Computed values

compound  symmetry  functional  remark  E_f [eV per atom]  experiment
alpha-cobalt(II) iodide  -  AM05  it relaxed far from the starting structure  0.04  formation enthalpy -21 kcal/mol (CdI2 type, 298 K)
La2PtGe2  I4_1/amd  PBEsol  -  -0.97  -
Na2CoGaO4  R-3m  r2SCAN+U  -  -1.82  -
Ir3PtAl4  R-3m  PET-OMat-S (machine-learned potential)  -  -0.90  -
NiSn2  Fm-3m  rSCAN  doubtful: it includes the strain energy of another functional's geometry  -0.12  -
C15H12N2O  P-1  r2SCAN+rVV10  -  -0.04  -
Cr5WOs2S8  P1  r²SCAN  -  -0.34  -
LaPd2Zn3  P6/mmm  r²SCAN  -  -0.64  -
Ge2SiAs3  C2/m  r2SCAN+rVV10  -  -0.07  -
YAg3F7  Cm  r²SCAN  -  -2.35  -
SrMn(CO3)2  P6_3/m  r2SCAN+U  -  -2.18  -
RuPt5  P4/mmm  r²SCAN  -  -0.01  -
Sn4O  Pm-3m  PBEsol  -  -0.33  -
YPTeSe3  P-1  r2SCAN+rVV10  -  -0.89  -
TlBi7O8Cl8  P4mm  HSE06+D3  -  -1.26  -
CaHfTiIr2  I-4m2  r²SCAN  -  -0.79  -